{"compound": "rock-salt AgBr", "space_group": "Fm-3m", "lab value": "zone-centre TO phonon 79 cm⁻¹ (NaCl type)", "method": "rev-vdW-DF2", "TO phonon at Γ [cm⁻¹]": 84.8}
{"compound": "BN", "space_group": "F-43m, #216", "lab value": "zone-centre TO phonon 1065 cm⁻¹ (zincblende, polycrystal, polished compact, damped oscillator fit, infrared reflectivity)", "method": "revPBE", "TO phonon at Γ [cm⁻¹]": 1015}